Simulation summary

We ran DFT-r2SCAN on orthorhombic Ti3Au2Ga3 (Immm, #71) and found that its Fermi-level DOS projected onto Ti 3d orbitals (per eV per Ti atom) is 1.07, its Fermi-level DOS projected onto Au 5d orbitals (per eV per Au atom) is 0.13, its Fermi-level DOS projected onto Ga 4s orbitals (per eV per Ga atom) is 0.032 and its Fermi-level DOS projected onto Ga 4p orbitals (per eV per Ga atom) is 0.19.
When PdPt8B5 (C2/m) is calculated with DFT-r2SCAN, the Fermi-level DOS projected onto Pd 4d orbitals (per eV per Pd atom) is 0.19, the Fermi-level DOS projected onto Pt 5d orbitals (per eV per Pt atom) is 0.15 and the Fermi-level DOS projected onto B 2p orbitals (per eV per B atom) is 0.13.
We ran DFT-r2SCAN on monoclinic Nb2V3W2 (C2/m, #12) and found that its Fermi-level DOS projected onto Nb 4d orbitals (per eV per Nb atom) is 0.82, its Fermi-level DOS projected onto V 3d orbitals (per eV per V atom) is 1.35 and its Fermi-level DOS projected onto W 5d orbitals (per eV per W atom) is 0.49.
We ran DFT-r2SCAN on tetragonal Y3FePt12 (P4/mmm, #123) and found that its Fermi-level DOS projected onto Y 4d orbitals (per eV per Y atom) is 0.22, its Fermi-level DOS projected onto Fe 3d orbitals (per eV per Fe atom) is 0.32 and its Fermi-level DOS projected onto Pt 5d orbitals (per eV per Pt atom) is 0.67.
We ran DFT-r2SCAN on Mn17S18 (R-3m) and found that its Fermi-level DOS projected onto Mn 3d orbitals (per eV per Mn atom) is 0.34 and its Fermi-level DOS projected onto S 3p orbitals (per eV per S atom) is 0.45.
We ran DFT-r2SCAN on HfNbAl2 (P4/mmm) and found that its Fermi-level DOS projected onto Hf 5d orbitals (per eV per Hf atom) is 0.64, its Fermi-level DOS projected onto Nb 4d orbitals (per eV per Nb atom) is 0.79 and its Fermi-level DOS projected onto Al 3p orbitals (per eV per Al atom) is 0.17.
We ran DFT-r2SCAN on tetragonal SrMgRu2Ge2 (P4mm, #99) and found that its Fermi-level DOS projected onto Sr 4d orbitals (per eV per Sr atom) is 0.24, its Fermi-level DOS projected onto Ru 4d orbitals (per eV per Ru atom) is 0.52, its Fermi-level DOS projected onto Ge 4s orbitals (per eV per Ge atom) is 0.032 and its Fermi-level DOS projected onto Ge 4p orbitals (per eV per Ge atom) is 0.29.
We ran DFT-r2SCAN on hexagonal Sr3La (P63/mmc, #194) and found that its Fermi-level DOS projected onto Sr 4d orbitals (per eV per Sr atom) is 0.82, its Fermi-level DOS projected onto La 5d orbitals (per eV per La atom) is 2.49 and its Fermi-level DOS projected onto La 4f orbitals (per eV per La atom) is 0.051.